Lu₂ZrN₃ (P3̄m1) by BLYP → unit-cell volume 80.51 Å³, number of atoms in the cell 6
Cd₃Be₃Se₂Te₄ (Cm) by GGA-PBEsol → unit-cell volume 616.0 Å³, number of atoms in the cell 24
Hf₂TaSe₄Te₂ (P3m1) by rVV10 → unit-cell volume 238.5 Å³, number of atoms in the cell 9, volume per atom 26.50 Å³
BiAsO₃ (P2₁/c) by r²SCAN → unit-cell volume (Z = 4) 322.2 Å³
FeCo (Amm2) by r²SCAN (remark: doubtful: it relaxed to a cell whose proportions differ from the given one's by over 8%) → unit-cell volume 138.0 Å³, number of atoms in the cell 12
Tl₃LaTb₂Se₆ (C2/m) by r2SCAN+rVV10 → unit-cell volume (24 atoms) 711.6 Å³
AgInGa₄TeS₃Se₄ (Cm) by SevenNet-0 (machine-learned potential) → unit-cell volume (28 atoms) 728.0 Å³
BaHf₃O₆ (P4/mmm) by MACE-MPA-0 (machine-learned potential) → unit-cell volume 142.9 Å³, number of atoms in the cell 10
Li₃InF₆ (P2₁/c) by r²SCAN → unit-cell volume 212.8 Å³, number of atoms in the cell 20
Ge₂BiSbTe₂Se₃ (Cm) by GGA-PBEsol → unit-cell volume (Z = 2) 498.0 Å³
Li2AlSi (F-43m) by r²SCAN → unit-cell volume (Z = 4) 238.4 Å³
Mo2Cl9 (P1) by r2SCAN+U+rVV10 → unit-cell volume 278.9 Å³, number of atoms in the cell 11
NaReO4 (I41/a) by GGA-PBEsol → unit-cell volume (Z = 4) 332.9 Å³
Ca2Ag2SbAs (P3m1) by r²SCAN → unit-cell volume 141.1 Å³, number of atoms in the cell 6
La2Ag3Ga (Cm) by vdW-DF2 (remark: doubtful) → unit-cell volume 326.8 Å³, number of atoms in the cell 12, volume per atom 27.23 Å³
LuMn₂Sn₂ (I4/mmm) by GGA-PBEsol (remark: not the ground state) → unit-cell volume (10 atoms) 193.1 Å³
IrPd₈ (I4/mmm) by SevenNet-0 (machine-learned potential) → unit-cell volume 276.8 Å³, number of atoms in the cell 18, volume per atom 15.38 Å³
CSi₄ (C2/m) by r²SCAN → unit-cell volume 314.0 Å³, number of formula units Z 4
ilmenite-type CdSnO₃ by HSE06 → unit-cell volume (hexagonal axes) 392.3 Å³, number of atoms in the cell 30
Mo₅Ag₃ (Cmm2) by EAM (force field) → unit-cell volume (Z = 2) 263.5 Å³
CrNiP₈ (P3̄1c) by GGA-PBE → unit-cell volume 282.6 Å³, number of atoms in the cell 20, volume per atom 14.13 Å³
SrTb₂O₄ (Pnma) by r²SCAN → unit-cell volume (Z = 4) 414.1 Å³
alpha-As₂Se₃ by r2SCAN+D4 → unit-cell volume (Z = 4) 578.0 Å³
Ni3Zn2PtCu9 (Cm) by r²SCAN → unit-cell volume 352.7 Å³, number of formula units Z 2, volume per atom 11.76 Å³